Simulation summary

* zinc blende BeS: at 0 K, r2SCAN largest clamped Pockels coefficient r 0.31 pm/V, largest clamped n³r over the permittivity along the field 0.48 pm/V, clamped n³r in the best direction 3.41 pm/V